In4GaAs3Sb2 (Imm2), +1.5% biaxial strain in the (010) plane | r2SCAN meta-GGA | longest As bond length in the first coordination shell 2.903 angstrom | out-of-plane strain ε_⊥ for the (010) orientation -0.751 %